| Formula | Space group | Case | Functional | Logarithmic mean energy of the phonons that couple in r2SCAN, with any correction for spin-orbit coupling [meV] | Product of λ and the phonons' mean square energy [meV²] |
|---|---|---|---|---|---|
| Ca$_2$LaRh | Pnma | spin-orbit: if heavy | r²SCAN | 7.2 | 27.1 |